compound; symmetry; functional; result
ThCr2Si2-type Co2LaSi2; I4/mmm; PET-OMat-S (machine-learned potential); "volume of the unit cell 161.3 Å³; number of atoms in the cell 10"
potassium titanium bromide (K2TiBr6); Fm-3m; r²SCAN; unit cell volume (36 atoms) 1134 Å³
CaVIrGe2; I-4m2; LDA; "unit cell volume 170.9 Å³; number of formula units Z 2"
As4Ca3Cu3O16; C2; r2SCAN+U; "cell volume V 704.1 Å³; number of formula units Z 2"
indium gallium sulfide (InGaS3); Cc; r²SCAN; "volume of the conventional unit cell 490.4 Å³; number of atoms in the cell 20"
zinc arsenide (ZnAs); Pbca; PBE; "unit cell volume 322.1 Å³; number of atoms in the cell 16"
Sc3CoPt2 intermetallic; P4/mmm; HISS; "cell volume (Z = 1) 103.8 Å³; volume per atom 17.30 Å³"
HfTa2W2B4C3; P-6m2; PBEsol; unit cell volume (12 atoms) 119.9 Å³
cadmium mercury zinc oxide (CdHg2Zn3O6); Cm; LDA; "cell volume V (Z = 2) 328.3 Å³; volume per atom 13.68 Å³"
perovskite CoF3K; Pm-3m; optB86b-vdW; "unit cell volume 66.95 Å³; number of formula units Z 1; volume per atom 13.39 Å³"
zirconium niobium indium carbide (ZrNb3In2C2); P3m1; r²SCAN; "unit cell volume 131.0 Å³; number of formula units Z 1"
orthorhombic S2Si; Ibam; PET-OMat-S+D3(BJ) (machine-learned potential); unit-cell volume (Z = 4) 285.4 Å³
lutetium manganese cobalt boride (LuMnCoB2); I-4m2; PBE; "cell volume 112.1 Å³; number of formula units Z 2"
In4PAs2Sb; Pmm2; PBEsol+D3(BJ); "volume of the unit cell 223.1 Å³; number of formula units Z 1"
AlGa3N3Sb; P3m1; optB86b-vdW; cell volume V (8 atoms) 121.4 Å³
K2TaSbO6; P4/mmm; PBEsol; "volume of the conventional unit cell (10 atoms) 126.3 Å³; volume per atom 12.63 Å³"
CoPd2; Immm; r²SCAN; volume of the conventional unit cell (Z = 2) 83.50 Å³
AlInO6ScY; R3; PBE; "volume of the conventional unit cell (hexagonal axes) 395.2 Å³; number of formula units Z 3; volume per atom 13.17 Å³"
CoPt2Cu intermetallic; R-3m; PET-OMat-S (machine-learned potential); "cell volume V (hexagonal axes) 165.1 Å³; number of formula units Z 3; volume per atom 13.76 Å³"
LaRhPdSbAs; P4/nmm; SevenNet-0 (machine-learned potential); "volume of the conventional unit cell 211.8 Å³; number of atoms in the cell 10; volume per atom 21.18 Å³"
calcium bismuth tin oxide (CaBi2SnO6); R3; HSE12; "unit cell volume (hexagonal axes) 449.5 Å³; number of atoms in the cell 30"
TiRhPt intermetallic; Imm2; HSE06; unit cell volume (6 atoms) 89.05 Å³
lithium lead chloride (Li2PbCl4); C2/m; r²SCAN; "cell volume V 364.1 Å³; number of formula units Z 2"
Fe11Ga13O32; P-1; r2SCAN+U; "unit cell volume (56 atoms) 588.0 Å³; volume per atom 10.50 Å³"